Simulation summary

Task: estimate the r2SCAN meta-GGA result for Sr2Mg (No. 123).
Answer: width of the hyperbolic frequency range 0.00 eV and interband ε_2 averaged over 800–2500 nm 22

Q: What does HSEsol give for In6WO12 (No. 148)?
A: The calculated minimum vertical gap between the valence and conduction bands is 3.83 eV, the calculated E_g^SOC is 3.82 eV, the mass density is 7.77 g/cm^3 and the ΔE vs. competing phases is 11 meV atom⁻¹.

Q: What does r2SCAN meta-GGA give for Mg2TeO5 (No. 15)?
A: The rms displacement u_rms of O along [100] at T = 298 K is 0.078 Å, the r.m.s. amplitude of vibration of oxygen parallel to the b axis at 298 K is 0.071 Å and the rms thermal displacement of O atoms parallel to c at 298 K is 0.079 Å.

Q: What does r2SCAN meta-GGA give for AgBS2 (No. 122)?
A: The E_form is -0.3 eV atom⁻¹.

Task: estimate the r2SCAN meta-GGA result for BaAu2GeS4 (No. 20).
Answer: density-of-states mass of conduction electrons 0.37 m0, effective conduction band density of states (300 K) 5.6e+18 cm^-3, splitting between the lowest and second-lowest conduction bands 0.81 eV, hole effective mass 0.56 m0, DOS effective mass m*_DOS (holes) 0.57 m0 and effective DOS N_v (T = 300 K) 1.1e+19 cm^-3

Task: estimate the r2SCAN+rVV10 result for K2Ni(NO3)4 (No. 9) (remark: the magnetic order is undecided).
Answer: magnetization M 0.0 μB per atom

Task: estimate the a dielectric-dependent hybrid with spin–orbit coupling result for CaHf0.5Ti0.5O3/SrGeO3 on SrTiO3(001) (remark: this method failed a lab check: barrier for electrons).
Answer: conduction-band offset (SrGeO3 minus CaHf0.5Ti0.5O3) -2.505 eV

Q: What does r2SCAN meta-GGA give for Ru3ZnSi2 (No. 123)?
A: The modulus of rigidity is 111 GPa, the tensile modulus is 288 GPa, the Poisson's coefficient ν is 0.30, the mass density is 9.26 g/cm^3, the B is 240 GPa and the universal elastic anisotropy index is 0.04.

Task: estimate the r2SCAN meta-GGA result for RuPd3Ge4 (Pm) (+2% biaxial strain in the (001) plane).
Answer: unit-cell parameter a 5.919 Å, length of lattice vector b 3.414 Å, unit-cell parameter c 6.342 Å, mass density 9.212 g/cm^3, ⟨d_NN⟩ 2.490 Å and distance from ruthenium to the closest atom in its first coordination shell 2.446 Å

Q: What does r2SCAN+U give for BaFeSi4O10 (No. 18)?
A: The phonon free energy F_ph(50 K) is 90 meV atom⁻¹, the phonon free energy F_ph(100 K) is 88 meV atom⁻¹, the phonon free energy F_ph(200 K) is 79 meV atom⁻¹, the phonon free energy F_ph(298 K) is 63 meV atom⁻¹, the phonon free energy F_ph(600 K) is -15 meV atom⁻¹ and the phonon free energy F_ph(1000 K) is -171 meV atom⁻¹.

Q: What does r2SCAN meta-GGA give for Fe3CoAs8 (No. 10)?
A: The average QTAIM atomic volume of Fe is 10.7 Å3, the average QTAIM atomic volume of Co is 11.0 Å3 and the average QTAIM atomic volume of As is 17.5 Å3.

Q: What does r2SCAN+rVV10 give for PtTe2 (No. 186)?
A: The bulk modulus K is 48 GPa.